Calculated properties

[r2SCAN shifted to the HSE06 gap] FrP3O8 (#147): direct absorption edge (α = 1 μm⁻¹) = 7.72 eV, calculated blueshift of the absorption onset from the bandgap = 0.81 eV, direct absorption edge (α = 10 μm⁻¹) = 8.10 eV, direct-transition absorption coefficient α(589 nm) = 0.00 per μm, limiting efficiency of a 0.5-micrometre-thick solar cell based on the direct absorption spectrum = 0.0 %
[r2SCAN] SrNi2P2 (#129): worst-axis ρ0λ = 27.4 ×10⁻¹⁶ Ω m²
[r2SCAN+rVV10] Ba8CuAu3 (R-3m): total spin magnetization with SOC = 0.36 μB per formula unit
[r2SCAN] Nb3VMn8 (#1): elastic modulus c11 = 232 GPa, elastic modulus c12 = 42.3 GPa, elastic modulus c13 = 38.2 GPa, elastic modulus c22 = 212 GPa, elastic modulus c23 = 42.9 GPa, elastic modulus c33 = 227 GPa
[HISS] Ti3Ni4 (#148), Pt-for-Ti substitution (PtTi), 1 in 12: average DOS within approximately ±0.4 eV of the Fermi level = 0.467 states/eV per atom
[r2SCAN] amorphous Ta–Ni (65 at.% Ta and 35 at.% Ni) (remark: a learned potential made the glass; this method failed its lab check): total thermal conductivity at 100 K = 1.96 W m-1 K-1, total thermal conductivity at 150 K = 2.78 W m-1 K-1, total thermal conductivity at 200 K = 3.58 W m-1 K-1, total thermal conductivity at 250 K = 4.37 W m-1 K-1, total thermal conductivity at 400 K = 6.75 W m-1 K-1, total thermal conductivity at 500 K = 8.36 W m-1 K-1
[r2SCAN] BaSr2O3 (#164): % change in a per 1% change in cell volume = 0.35, % change in c per 1% change in cell volume = 0.31
[r2SCAN] YBi2Cu2O4Se2 (#139): E_f = -1.54 eV per atom